Task: estimate the MACE-MPA-0 (machine-learned potential) result for hexagonal Al3NiCa3Si2 (P-62m).
Answer: elastic constant C44 64.83 GPa, Poisson's ratio (Hill average) 0.204, longitudinal speed of sound in a polycrystal 6.785 km/s, transverse speed of sound in a polycrystal 4.138 km/s and elastic Debye temperature 506.1 K

Q: What does r²SCAN give for monoclinic Al3PdY (P2_1/m)?
A: The plasma frequency is 4.50 eV, the rms Fermi velocity is 6.30 ×10⁵ m/s, the resistivity times mean free path is 15.8 ×10⁻¹⁶ Ω m², the lowest plasma frequency is 3.02 eV, the highest plasma frequency is 5.98 eV and the resistivity times mean free path along best axis is 9.08 ×10⁻¹⁶ Ω m².

Task: estimate the r2SCAN+rVV10 result for tetragonal SmOBr (P4/nmm) (temperature: 300 K).
Answer: median free path (heat carriers) 20 nm, median speed (heat carriers) 2.5 km/s and median lifetime (heat carriers) 7.6 ps

Q: What does r²SCAN give for a random alloy of MgMo0.5Cr0.5O4 (C2/m)?
A: The volume is 13 Å³ per atom.

Task: estimate the r2SCAN+rVV10 result for P6/mmm SrAg5(10-10) on R-3m CuCrO2(1-102).
Answer: shortest distance across 2.31 Å and interface dipole -0.96 eV

Task: estimate the r2SCAN with HSE06 band edges result for substitutional As on the S site in monoclinic SnRhS (P2_1/c) (Δμ at the growth limit of lowest defect ΔH_f).
Answer: formation energy with Fermi level in mid gap 0.85 eV

Task: estimate the LDA result for tetragonal Ga2AgNaSe4 (I-42m) (remark: doubtful: it includes the strain energy of another functional's geometry).
Answer: energy of formation -0.5 eV per atom

Task: estimate the r2SCAN+U result for monoclinic Mn4CaO6 (P2_1).
Answer: Curie Weiss temperature -81 K

Q: What does GGA-PBEsol give for tetragonal ZnSr2Te2F2 (P-4m2) ((100) in-plane biaxial strain of +1.2%)?
A: The lowest optical phonon at the zone centre (negative if imaginary) is 60.25 cm⁻¹, the mean electronic relative permittivity is 5.792 and the long-wavelength refractive index (mean over directions) is 2.407.

Q: What does r2SCAN with HSE06 band edges give for N on O's site in La2MgTiO6 (P21/c) (site 4e at 0.26 0.71 0.04, in the growth that favours it most) (remark: further charges may be stable)?
A: The formation energy with Fermi level in mid gap is 1.51 eV.

Q: What does r2SCAN+U give for triclinic TiCr7O12 (P1)?
A: The electrons per atom (filled shells, Cr 3d) is 4.1, the band centre from the valence band top (filled shells, Cr 3d) is -3.92 eV, the electrons per atom (filled shells, Ti 3d) is 2.1, the band centre from the valence band top (filled shells, Ti 3d) is -3.59 eV, the electrons per atom (filled shells, O 2p) is 5.0 and the band centre from the valence band top (filled shells, O 2p) is -5.38 eV.

Task: estimate the r²SCAN result for LiZn2ScSe4 (I-42m) (at 0.5 GPa).
Answer: lowest optical phonon at the zone centre (negative if imaginary) 69.69 cm⁻¹, mean electronic relative permittivity 5.686, long-wavelength refractive index (mean over directions) 2.385 and birefringence (extraordinary less ordinary index) 0.065

Task: estimate the r²SCAN result for SrAg2TiS4 (I222).
Answer: mean electronic permittivity 8.17

Task: estimate the r2SCAN+U result for tetragonal IrMnBiO6 (P4_2nm) (temperature: 600 K) (remark: metallic, and in good metals electrons carry most of the heat; the lattice part leaves out scattering by electrons, so may be too high).
Answer: lattice thermal conductivity (a) 2.1 W/(m K), lattice thermal conductivity (b) 2.1 W/(m K) and lattice thermal conductivity (c) 1.8 W/(m K)

Task: estimate the r²SCAN result for Ag5Zn2Ga4 (C2/m).
Answer: colour CIELAB (L*) 89, colour CIELAB (a*) 0.00, colour CIELAB (b*) -2 and colour CIELAB (C*) 2

Q: What does r²SCAN give for monoclinic CoGe?
A: The net moment is 0.0 μB per atom.

Task: estimate the r²SCAN result for trigonal LaGeBO5 (P3_1).
Answer: largest Pockels coefficient 0.82 pm/V, largest n3r 5.20 pm/V and largest n3r over the permittivity along the field 0.46 pm/V

Task: estimate the r2SCAN+rVV10 result for ScOBr on SnSe.
Answer: binding energy 12.6 meV/Å², spacing 3.49 Å and interface dipole -0.0935 eV

Task: estimate the r²SCAN result for the Te 3d XPS peak of trigonal Te (reference: NiTe2, in space group 164).
Answer: binding energy from the valence band top 572.94 eV, binding energy shift 0.32 eV, initial state part of the shift 0.03 eV and screening part of the shift 0.29 eV

Task: estimate the r2SCAN with HSE06 band edges result for a Se self-interstitial in defect chalcopyrite Al2ZnSe4.
Answer: transition level above valence band (+2/+1) 0.88 eV, transition level below conduction band (+2/+1) 2.42 eV, transition level above valence band (+1/0) 0.90 eV, transition level below conduction band (+1/0) 2.40 eV, transition level above valence band (0/-2) 2.89 eV and transition level below conduction band (0/-2) 0.41 eV

Q: What does r2SCAN+rVV10 give for monoclinic C4H11NO2 (P2_1/c)?
A: The bulk modulus is 15 GPa.

Task: estimate the HSE result for an Y self-interstitial in orthorhombic W3Y2O12.
Answer: transition level above valence band (+3/+2) 3.37 eV and transition level below conduction band (+3/+2) 2.79 eV

Q: What does r²SCAN give for rhombohedral Mo2TaTi2 (R-3m)?
A: The colour CIELAB (L*) is 78, the colour CIELAB (a*) is 1, the colour CIELAB (b*) is 1 and the colour CIELAB (C*) is 1.

Task: estimate the r2SCAN+rVV10 shifted to the HSE06 gap result for K2NiF4-type Cs2CdCl4 (I4/mmm).
Answer: refractive index at long wavelengths 1.70, electronic permittivity 2.88, refractive index at 589 nm 1.72, birefringence at long wavelengths 0.007, birefringence at 589 nm 0.008 and Abbe number 39

Q: What does r²SCAN give for monoclinic Zn3CaO4 (Cm) (temperature: 300 K)?
A: The frequency below which heat is carried in 100 nm grains (50%) is 90 cm-1 and the frequency below which heat is carried in 100 nm grains (90%) is 172 cm-1.

Q: What does HSE give for tetragonal Bi2Ba5O2 (P4/mmm)?
A: The theoretical least direct gap is 0.71 eV, the theoretical band gap with spin-orbit coupling is 0.15 eV and the theoretical least direct gap with spin-orbit coupling is 0.15 eV.

Task: estimate the r²SCAN result for Sr2PtGa3 (P-6m2).
Answer: absorption of a small sphere in water (400 to 700 nm) 20 μm²/μm³ and absorption of a small sphere in water (700 to 1350 nm) 8.0 μm²/μm³

Task: estimate the r2SCAN+rVV10 result for monoclinic C12H10Br2FeN2O6 (P2_1/c).
Answer: elastic constant (C11) 41.2 GPa, elastic constant (C12) 15.0 GPa, elastic constant (C13) 17.6 GPa, elastic constant (C22) 82.7 GPa, elastic constant (C23) 16.4 GPa and elastic constant (C33) 37.4 GPa

Q: What does r²SCAN give for orthorhombic Ru3V5 (Cmmm)?
A: The elastic constant (C11) is 437 GPa, the elastic constant (C12) is 139 GPa, the elastic constant (C13) is 137 GPa, the elastic constant (C22) is 388 GPa, the elastic constant (C23) is 192 GPa and the elastic constant (C33) is 376 GPa.

Q: What does GGA-PBEsol give for Ta3VMn4Co8 (Pm-3m)?
A: The volume is 12 Å³ per atom.

Q: What does BEEF-vdW give for WNiP (P-62m)?
A: The energy of formation is -0.3 eV per atom.

Task: estimate the HSE result for substitutional Cl on the C site paired with the Si vacancy in 4H-SiC.
Answer: net spin moment (charge 0) 1 μB and net spin moment (charge -1) 0 μB